Compound & Method & Remark & Result \\
\hline
NdSe(100)/ZnIn$_2$Se$_4$(100) & r2SCAN+rVV10 & this method failed a lab check: work of separation & interfacial work of separation 1.04 J/m² \\
I-42d MgGeAs2(001) on I-42d CuAlTe2(001), fit 2 & r2SCAN+rVV10 & - & interfacial work of separation 1.97 J/m²; minimum distance across the interface 2.36 Å \\
In(001)/NbSe$_3$(001) & r2SCAN+rVV10 & - & interfacial work of separation 0.662 J/m²; minimum interfacial distance 2.72 Å \\
Ta$_2$C(01$\bar{1}$1)/AlInAs$_2$(100) [zincblende (110)] & r2SCAN+rVV10 & this method failed a lab check: work of separation & interfacial work of separation 1.79 J/m² \\
Cr$_2$AlC(0001)/Pt$_3$Ge$_2$(100) & r2SCAN+rVV10 & - & interfacial work of separation 4.20 J/m²; minimum interfacial distance 2.40 Å; ΔΦ (Cr$_2$AlC relative to Pt$_3$Ge$_2$) -0.382 eV \\
tetragonal HfO$_2$(101)/PbF$_2$(111) & r2SCAN+rVV10 & - & interfacial work of separation 1.17 J/m²; minimum interfacial distance 2.09 Å; interface dipole Δ 0.72 eV \\
AgGaS$_2$(101)/InAs(110) & r2SCAN+rVV10 & - & interfacial work of separation 0.750 J/m²; minimum interfacial distance 2.46 Å; interface dipole Δ 0.429 eV \\
Pnma LaGaO3(001) on I-42d CuGaS2(110) & r2SCAN+rVV10 & - & interfacial work of separation 1.16 J/m²; minimum interfacial distance 1.90 Å; interface dipole Δ -0.901 eV \\